{"formula": "Rb2Cd2AsI3", "sg": "P-4m2", "case": "I monovacancy (VI)", "xc": "the study of a defect in DD-RSH-CAM (on r²SCAN+rVV10's structures)", "defect's donor level by DD-RSH-CAM, below the conduction-band bottom [eV]": 0.79, "defect's acceptor level by DD-RSH-CAM, above the valence-band top [eV]": 1.92, "distance of the anion vacancy's deepest level from a band edge, by DD-RSH-CAM [eV]": 0.79}